half-Heusler HoNiSb by DFT-r2SCAN → cv at 298 K 0.208 J/g·K
monoclinic La₆PtSe₅ in No. 12, neutral oxygen interstitial defect (Oᵢ), 36-atom supercell, elemental reference states by DFT-HSE06 (remark: doubtful: it includes the strain energy of another functional's geometry) → formation energy E_f -4.1 eV
MgPtSe2 in Immm by r2SCAN+rVV10 → plasma frequency ωp 0.80 eV, r.m.s. Fermi speed 3.07 ×10⁵ m/s, figure of merit ρ0λ 255 ×10⁻¹⁶ Ω m², smallest principal plasma frequency 0.45 eV, maximum plasma energy ħω_p 0.93 eV, ρλ along the most favorable axis 199 ×10⁻¹⁶ Ω m²
Sr2CrO3Br in P4/nmm, at 300 K by r2SCAN+U+rVV10 → median mean free path of heat-carrying phonons 31 nm, median group speed of heat-conducting phonon modes 2.7 km s⁻¹, median τ of heat-carrying phonons 11 ps
triclinic Hf₃O₁₂Sc₄ in No. 2 by DFT-r2SCAN → incompressibility 197 GPa
Ba3SrRe2N6 in P-3m1 by DFT-r2SCAN → average QTAIM atomic volume of Ba 27.5 Å^3, average QTAIM atomic volume of Sr 17.0 Å^3, average QTAIM atomic volume of Re 23.2 Å^3, average QTAIM atomic volume of N 19.1 Å^3
CaBi2Te4 in R-3m, holes by HSE06 with spin–orbit coupling → Seebeck coefficient (1e+18 cm⁻³ doping, 300 K) 322 μV K⁻¹, Seebeck coefficient (1e+19 cm⁻³ doping, 300 K) 186 μV K⁻¹, Seebeck coefficient (1e+20 cm⁻³ doping, 300 K) 69 μV K⁻¹
cubic HfMg₆O₈ in No. 225 by r2SCAN+D3(BJ) → lowest zone-center optical phonon frequency (negative if imaginary) 155.6 1/cm, ε∞ (isotropic average) 3.152, static refractive index n(0) averaged over directions 1.775, birefringence (ne − no) 0.000